Calculated properties

crystal, space group, system, theory, remark, specific surface energy [J/m²]
Li2B4O7, I41cd, "(101) surface, another cut", r2SCAN, may be polar, 1.16
Nd4Ti3O12, R-3, (01-12) surface, r2SCAN, -, 1.23
Ca₃AgCoFe₃O₁₂, R3, (101̄7) slab, r2SCAN, -, 0.94
Ru₂MnAl, Fm3̄m, (110) slab, r2SCAN, -, 2.64
Ti₃Co₂Au₃, P6̄2m, "(101̄0) slab, 11.8 Å film", PBEsol, -, 2.55
KAlSb₄, Pnma, (001) slab, r²SCAN+rVV10, may be polar, 0.57
TiMo₂Si, P4₂/mmc, (212) slab, r2SCAN, -, 2.66
LiAgPbSiS₄, I4̄, (101) slab, r²SCAN+rVV10, perhaps lowered by a distortion, 0.78
defect chalcopyrite ZnGa2S4, I-4, (102) surface, r²SCAN+rVV10, -, 0.80
Cd₃₁SnSe₂₄S₈, Cm, (110) slab, r2SCAN, -, 0.30
TiPt8, I4/mmm, (211) surface, r2SCAN, -, 2.16
YPt₂Zn₃, P6/mmm, (101̄0) slab, r2SCAN, -, 1.41
HfTiMn₄, R3m, (101̄1) slab, r2SCAN, -, 2.07
NiSnBi, R3̄m, "(112̄0) slab, 4.2 Å film", LDA, doubtful: it includes the strain energy of another functional's geometry, 0.84
stannite silver zinc tin sulfide, -, (110) slab, r2SCAN, -, 0.47
FeAlN₂, P4̄m2, (201) slab, r2SCAN, may be polar, 2.15
CsCl-type YCd, -, "(111) slab, top layer half a plane of Cd, then Y", r2SCAN, -, 1.20
Ba2HfTiO6, P4mm, (110) surface, r2SCAN, -, 1.18
In2BiAs, I-42d, "(110) surface, ending in In over BiAs", r²SCAN+rVV10, -, 0.53
ilmenite-type MnSnO3, R-3, "(0001) surface, ending in Mn over 3 O", r²SCAN+U, -, 0.75
ZrNiIr, Imma, "(010) surface, no spin", r2SCAN, -, 2.26
TiWO5, Cc, (11-1) surface, r2SCAN, may be polar, 0.55
GaSi2Se, P-3m1, (01-16) surface, r²SCAN+rVV10, may be polar, 1.13
MnAl₆Si₂, P6̄2m, "(101̄0) slab, 17.7 Å film", HSE12s, doubtful: it includes the strain energy of another functional's geometry, 0.95
SrLa2Ta2N6, I4/mmm, "(103) surface, ending in N over La and N", r2SCAN, -, 1.18
GaPbIO₆, P312, "(112̄0) slab, 7.8 Å film", r²SCAN+rVV10, -, 1.27
YAu₂In, P6₃/mmc, "(112̄0) slab, 9.4 Å film", r²SCAN+SOC, doubtful: it includes the strain energy of another functional's geometry, 1.11
CuRh₂Se₄, Fd3̄m, (100) slab, r²SCAN+rVV10, -, 0.94
Sr₆Nb₂O₁₁, P1, (011) slab, r²SCAN+rVV10, -, 1.17
RuBe₃, Pnma, (010) slab, r2SCAN, -, 2.42
C₄H₁₄MnN₈O₆, P1̄, "(121) slab, top layer H, then H, O, H and CHNO₂", r²SCAN+rVV10, -, 0.24
Cu₃In₂GaSe₆, C2, (111) slab, r2SCAN, -, 0.44